DFT results

Within r2SCAN+U, CsTlNi2Cr3O12 [P213] is found to have a crystallographic density Dx of 4.81 g/cc and a decomposition energy (negative if stable) of -9 meV/atom.